BaMg<sub>2</sub>Ag<sub>4</sub>Al in No. 166 was studied in r2SCAN, where its E above hull equals 111 meV atom⁻¹, its E<sub>coh</sub> per atom equals 2.71 eV/atom, its density of states at the Fermi energy equals 0.53 per eV per atom, its band-structure Sommerfeld coefficient γ<sub>band</sub> equals 10.08 mJ/(mol K²) and its calculated density equals 5.85 g/cm3.
Within r2SCAN, BaAg2Ga2 in I4/mmm is found to have an E above hull of 29 meV atom⁻¹, an E<sub>coh</sub> per atom of 3.02 eV/atom, a density of states at the Fermi energy of 0.45 per eV per atom, a band-structure Sommerfeld coefficient γ<sub>band</sub> of 5.30 mJ/(mol K²) and a calculated density of 6.98 g/cm3.
RbPtGe<sub>2</sub> in No. 63 was studied in r2SCAN, where its E above hull equals 16 meV atom⁻¹, its E<sub>coh</sub> per atom equals 3.92 eV/atom, its density of states at the Fermi energy equals 0.37 per eV per atom, its band-structure Sommerfeld coefficient γ<sub>band</sub> equals 3.52 mJ/(mol K²), its calculated density equals 7.10 g/cm3 and its formation energy E<sub>f</sub> calculated with spin–orbit coupling (SOC) equals -0.361 eV/atom.
Within r2SCAN, YMg2Sn in P4/mmm is found to have an E above hull of 44 meV atom⁻¹, an E<sub>coh</sub> per atom of 3.16 eV/atom, a density of states at the Fermi energy of 0.31 per eV per atom, a band-structure Sommerfeld coefficient γ<sub>band</sub> of 2.96 mJ/(mol K²), a calculated density of 4.45 g/cm3 and a formation energy E<sub>f</sub> calculated with spin–orbit coupling (SOC) of -0.464 eV/atom.